Computed values

At the PET-OMat-S (machine-learned potential) level, monoclinic Na2SSnTe3Zn (Cm) shows a modulus of rigidity (Hill average) of 6.90 GPa, an E_VRH of 18.95 GPa, a Voigt-Reuss-Hill Poisson ratio ν_VRH of 0.373, a longitudinal sound speed in the polycrystalline material of 2.934 km s⁻¹, a transverse acoustic velocity vT in polycrystalline form of 1.322 km s⁻¹ and a θD from elastic constants of 137.2 K.